* monoclinic Fr2Cs3RbH6 (No. 8): GGA-PBEsol εs 10.4